DFT results

| Formula | Space group | Functional | Mean interlayer spacing ⟨d⟩ [Å] |
|---|---|---|---|
| monoclinic TiSnSe₄ | P2/m | rVV10 | 5.980 |
| monoclinic BiSb₃Te₆ | Pm | PBE+D3(BJ) | 10.01 |